Calculations on monoclinic C15H12N2O (P21) with r2SCAN+rVV10 yield a cell volume (60 atoms) of 556.8 Å³.

Calculations on orthorhombic ordered In0.75Al0.25As0.5P0.5 (Pmm2) with PET-OMAD-S (machine-learned potential) yield a cell volume of 202.8 Å³ and a number of atoms in the cell of 8.

With GGA-PBEsol, we obtain for IrRh8 (I4/mmm) a cell volume of 244.1 Å³, a number of atoms in the cell of 18 and a volume per atom of 13.56 Å³.

With PET-OMat-S (machine-learned potential), we obtain for cubic Ta3Al (Pm-3n) a cell volume of 140.9 Å³ and a number of atoms in the cell of 8.

Calculations on Ruddlesden-Popper SrLa2Al2O7 (I4/mmm) with HSE yield a cell volume of 287.5 Å³ and a number of atoms in the cell of 24.

Calculations on LiPF6 (R-3) with r2SCAN0 yield a cell volume (hexagonal axes, Z = 3) of 252.2 Å³ and a volume per atom of 10.51 Å³.

Calculations on In4WO5 (P-1) with r²SCAN yield a cell volume of 363.2 Å³ and a number of atoms in the cell of 20.

With r²SCAN, we obtain for ZrPtGe (P-62m) a cell volume of 155.0 Å³ and a number of formula units Z of 3.

Calculations on tetragonal NiAs2O4 (P42/mbc) with r2SCAN+U+rVV10 yield a cell volume (Z = 4) of 378.6 Å³ and a volume per atom of 13.52 Å³.

With DFT-LDA, we obtain for NaLiTaNbO6 (R3) a cell volume (hexagonal axes) of 344.1 Å³ and a number of atoms in the cell of 30.

Calculations on orthorhombic MnF4 (Pna21) with r2SCAN+U yield a cell volume of 227.2 Å³ and a number of formula units Z of 4.

With r2SCAN+rVV10, we obtain for orthorhombic SrGa2S4 (Cccm) a cell volume of 654.1 Å³, a number of atoms in the cell of 28 and a volume per atom of 23.36 Å³.

Calculations on Ti6PtCd (Pm-3) with r²SCAN yield a cell volume of 133.4 Å³ and a number of formula units Z of 1.

With r²SCAN, we obtain for trigonal AuSbAs (P3m1) a cell volume (Z = 1) of 66.02 Å³ and a volume per atom of 22.01 Å³.

With MACE-MPA-0 (machine-learned potential), we obtain for tetragonal Fe2Co2PtNi (P4mm) a cell volume (Z = 1) of 73.51 Å³.

Calculations on tetragonal Zr4FeCu3 (P4/mmm) with r²SCAN yield a cell volume of 137.2 Å³, a number of atoms in the cell of 8 and a volume per atom of 17.14 Å³.